First-principles data

compound & symmetry & case & functional & result \\
\hline
CeBS3 (cerium thioborate) & No. 33 & at a temperature of 300 K & DFT-r2SCAN & 50% quantile of the κL-weighted phonon frequency distribution 40 cm⁻¹; 90% quantile of the κL-weighted phonon frequency distribution 98 cm⁻¹ \\
Ga2Ca5Sb6 & No. 55 & negative charge carriers (e⁻) & HSE06 + spin-orbit coupling & thermoelectric power (TEP) at 300 K with doping of 1e+18 per cubic centimetre -463 uV/K; thermoelectric power (TEP) at 300 K with doping of 1e+19 per cubic centimetre -274 uV/K; thermoelectric power (TEP) at 300 K with doping of 1e+20 per cubic centimetre -101 uV/K; thermoelectric power (TEP) at 300 K with doping of 1e+21 per cubic centimetre -6 uV/K \\